PdSeO3 (C2/m), N on O's site, site 4i at 0.11 0 0.87 by r2SCAN+rVV10 with HSE06 band edges -> FWHM at 300 K of the luminescence from hole capture by a centre of charge -1 0.44 eV